Calculated properties

YMnSi (P4/nmm) was studied in r2SCAN meta-GGA, where its ΔE = E(FM) − E(lowest order, noncollinear included) equals 164 meV per magnetic atom.